ScVB4 (space group Pmmm) by DFT-PBE → unit cell volume 52.89 Å³, number of atoms in the cell 6, volume per atom 8.816 Å³
C14H21NO4 (space group P-1) by r²SCAN+rVV10 → unit cell volume 666.4 Å³, number of formula units Z 2, volume per atom 8.330 Å³
Ba2Ni3O5 (space group I-4m2) by DFT-r2SCAN → unit cell volume 294.8 Å³, number of formula units Z 2
Cs4Na4PoTe3 (space group I4mm) by r²SCAN+rVV10 → unit cell volume (24 atoms) 963.6 Å³
TiMo3 (space group Fm-3m) by PET-OMAD-S (machine-learned potential) → unit cell volume 243.3 Å³, number of formula units Z 4
Sc2ZnSnN4 (space group Pm) by DFT (LDA) → unit cell volume 108.2 Å³, number of atoms in the cell 8
Zn2Pt3O8 (space group C2/m) by DFT-r2SCAN → unit cell volume 300.3 Å³, number of formula units Z 2
Y5Ru4Ga (space group P4/mmm) by DFT-r2SCAN → unit cell volume 202.2 Å³, number of atoms in the cell 10, volume per atom 20.22 Å³
MnTi2O4 (space group Fd-3m) by DFT-r2SCAN → unit cell volume 625.0 Å³, number of atoms in the cell 56
β-brass (CuZn) (space group Pm-3m) by PET-OMAD-S (machine-learned potential) → unit cell volume 24.62 Å³, number of atoms in the cell 2
La3SbBi2 (space group P-3m1) by r²SCAN+SOC → unit cell volume (Z = 1) 217.3 Å³
ZrNi4P2 (space group P4_2/mnm) by DFT-PBE → unit cell volume 171.6 Å³, number of formula units Z 2
Sr3Ta2O8 (space group C2/c) by DFT-r2SCAN → unit cell volume (Z = 4) 795.6 Å³, volume per atom 15.30 Å³
Bi4As2Se3 (space group P-3m1) by HSE06+D3 → unit cell volume (9 atoms) 250.5 Å³
In7As6Sb (space group R3m) by PET-OMAD-S (machine-learned potential) → unit cell volume (hexagonal axes, 42 atoms) 1223 Å³, volume per atom 29.12 Å³
Ba2CuOsO6 (space group I4/mmm) by r²SCAN+U → unit cell volume (Z = 2) 266.2 Å³